First-principles data

Formula; Symmetry; System; Functional; Remark; Result; measured
MgNiP; P4/nmm, tetragonal; -; DFT (r2SCAN); -; "quadrupole coupling size (Ni) 7.48 MHz; highest NQR line (Ni) 3.74 MHz; field gradient Vzz (P) -2.67 ×10²¹ V/m²; field gradient's asymmetry (P) 0.00"; -
andalusite (Al2O5Si); -; -; DFT (r2SCAN); -; energy of formation -3.21 eV per atom; formation enthalpy = -2591.9 kJ/mol (andalusite, 298 K, adjusted within uncertainties for consistency among polymorphs, calorimetry and phase equilibria)
AuF; P2_1/m, monoclinic; holes; HSE06 + spin-orbit coupling; -; "Seebeck coefficient at 900 K (doping 1e+18 per cm³) 110 μV/K; Seebeck coefficient at 900 K (doping 1e+19 per cm³) 124 μV/K; Seebeck coefficient at 900 K (doping 1e+20 per cm³) 141 μV/K"; -
F-43m CdSe(110) on P-4m2 InGaSb2(100) [zincblende (110)], fit 3; -; -; r2SCAN+rVV10 with HSE06 band edges; this method missed its lab check; "valence offset (film less substrate) -1.47 eV; conduction offset (film less substrate) -0.19 eV"; -
Si21Li13.6B6.6O58.8 glass; -; -; r2SCAN+rVV10; "a learned potential made the glass; this method failed its lab check; its conductivities tend to be low"; Allen-Feldman thermal conductivity (600 K) 1.07 W/(m K); -
La2PSr; R3m, rhombohedral; -; r2SCAN+rVV10; -; states at the Fermi level 0.31 per eV per atom; -
Ga2Ni9V; P4/mmm, tetragonal; -; DFT (r2SCAN); -; "permittivity at 633 nm (ε1) -13; permittivity at 633 nm (ε2) 32"; -
GeO5PbZr; C2/c, monoclinic; -; DFT (r2SCAN); -; "field gradient Vzz (Pb) -30.5 ×10²¹ V/m²; field gradient's asymmetry (Pb) 0.93; field gradient Vzz (Zr) -13.1 ×10²¹ V/m²; field gradient's asymmetry (Zr) 0.60; quadrupole coupling size (Zr) 55.8 MHz; highest NQR line (Zr) 15.8 MHz"; -